Simulation summary

a-Si23As17Te60 by r2SCAN with HSE06's shift (remark: a learned potential made the glass) -> n(1550 nm) 3.342